AlSb (F-43m)
functional: rev-vdW-DF2
volume of the conventional unit cell (Z = 4): 241.7 Å³

PbMnO2 (R-3m)
functional: PBE+U
volume of the conventional unit cell (hexagonal axes): 174.6 Å³
number of formula units Z: 3

S3W (P6/mmm)
functional: GFN1-xTB (tight binding)
volume of the conventional unit cell (Z = 3): 331.6 Å³

Ni2PdV (P4/mmm)
functional: r²SCAN+rVV10
volume of the conventional unit cell (Z = 1): 48.51 Å³

Nb2Se6Ti (C2/m)
functional: rVV10
volume of the conventional unit cell (Z = 2): 406.6 Å³
volume per atom: 22.59 Å³

CoGe2O6Sr (P-31m)
functional: r²SCAN+U
volume of the conventional unit cell: 127.2 Å³
number of atoms in the cell: 10
volume per atom: 12.72 Å³

Ir3Re (P6_3/mmc)
functional: MS1
volume of the conventional unit cell (Z = 2): 111.3 Å³

Co2OsSc12Si2Sn (Immm)
functional: r2SCAN
volume of the conventional unit cell (36 atoms): 729.4 Å³

Al5InAs5P (Cm)
functional: GFN1-xTB (tight binding)
volume of the conventional unit cell: 533.1 Å³
number of atoms in the cell: 24

In3Pd3Pt3Sc2Zr (Imm2)
functional: r2SCAN
volume of the conventional unit cell: 422.9 Å³
number of formula units Z: 2

BaAu7As (Pmmn)
functional: r2SCAN
volume of the conventional unit cell: 377.3 Å³
number of atoms in the cell: 18

In2NP (R3m)
functional: MACE-MPA-0 (machine-learned potential)
volume of the conventional unit cell (hexagonal axes): 247.7 Å³
number of atoms in the cell: 12